Computed values

Q: What does the study of adsorption in BEEF-vdW (on RPBE's structures) give for the tetragonal NiCu2H(001) surface (space group P4/nmm)?
A: The BEEF-vdW ensemble spread in ΔE_ads(OH) is 0.22 eV, the BEEF-vdW ensemble uncertainty in the Cl adsorption energy is 0.15 eV and the Bayesian error estimate (BEEF-vdW) for the difference in chlorine and OH adsorption energies is 0.14 eV.